Simulation summary

LDA+SOC run on Sc2HfInC in No. 123, +1.5% uniaxial strain along [110], other dimensions held finished: calculated VBM–CBM gap = 0.00 eV
r²SCAN + SOC run on Ti2ON2 in No. 1 finished: magnitude of the valence-band spin splitting = 0.00 meV, CB spin splitting = 0.00 meV